With r²SCAN, we obtain for Nb₅RhIr₄ (P4/mmm) a formation energy of -0.56 eV per atom.

Calculations on Li₃V(HPO₄)(PO₄)(OH) (C2/m) with r2SCAN+U yield a formation energy of -2.33 eV per atom.

With r²SCAN, we obtain for NiPd2Se4 (C2/m) a formation energy of -0.29 eV per atom.

With r²SCAN, we obtain for ScMg₂Cu₉ (R3̄m) a formation energy of -0.14 eV per atom.

Calculations on K₂UAs₂O₉ (Pmmn) with r²SCAN yield a formation energy of -2.17 eV per atom.

With r²SCAN, we obtain for Mn₂FeNiN (P4/mmm) a formation energy of -0.26 eV per atom.

With r2SCAN+rVV10, we obtain for TiRu₂Ni₃Al₄ (P4mm) (remark: doubtful: it includes the strain energy of another functional's geometry) a formation energy of -0.71 eV per atom.

Calculations on Y₂B₆O₁₀(OH)₄·H₂O (C2/c) with r2SCAN+rVV10 yield a formation energy of -2.44 eV per atom.

With r²SCAN, we obtain for Rb₃EuF₆ (R3̄m) a formation energy of -3.31 eV per atom.

With r2SCAN+rVV10, we obtain for RbZnBrCl₂ (P2₁/m) a formation energy of -1.67 eV per atom.

Calculations on LaZnAlGaPb (P4mm) with PET-OMAD-S (machine-learned potential) (remark: doubtful: it relaxed to a cell whose proportions differ from the given one's by over 8%) yield a formation energy of -0.25 eV per atom.

With r²SCAN, we obtain for MnFe₆Co₅ (Cmmm) a formation energy of -0.14 eV per atom.

With r2SCAN+U+rVV10, we obtain for MnBr₂Cl (Pnna) a formation energy of -0.97 eV per atom.

With MS2, we obtain for Rb₆OSe₂ (P3̄m1) (remark: doubtful: it includes the strain energy of another functional's geometry) a formation energy of -1.08 eV per atom.

Calculations on CaAg(SeO3)2 (C2/c) with r²SCAN yield a formation energy of -1.28 eV per atom.

Calculations on Sr₄CdSnP₂As₂ (Pm) with optB88-vdW (remark: doubtful: it includes the strain energy of another functional's geometry) yield a formation energy of -0.91 eV per atom.

With r²SCAN, we obtain for ThRh₃ (Pm3̄m) a formation energy of -0.73 eV per atom. Experimentally, it has a formation enthalpy of -321.7 kJ/mol (cubic, 298 K).

With GGA-PBEsol, we obtain for Co₅B₂ (C2/c) a formation energy of -0.23 eV per atom.

Calculations on CoIrGa₂ (P4/mmm) with r²SCAN yield a formation energy of -0.32 eV per atom.

Calculations on Al7BN8 (Cm) with r²SCAN yield a formation energy of -1.46 eV per atom.

With r²SCAN, we obtain for La₂RhPt₃Sn₄ (P4̄m2) a formation energy of -0.94 eV per atom.

Calculations on Y₃NbO₇ (Cmcm) with r²SCAN yield a formation energy of -3.63 eV per atom.

Calculations on Mg₄Zn₃O₇ (I4/mmm) with SCAN+rVV10 (remark: doubtful: it includes the strain energy of another functional's geometry) yield a formation energy of -2.46 eV per atom.

With LDA, we obtain for SiSe (F4̄3m) a formation energy of 0.43 eV per atom.